Computed values

formula; case; functional; OER overpotential [V]; reaction free energy of the OH* → O* step [eV]; free energy of adsorption ΔG_ads of OH [eV]
hematite (Fe2O3); face: (0 0 1); r2SCAN+U; 0.99; 2.22; 1.19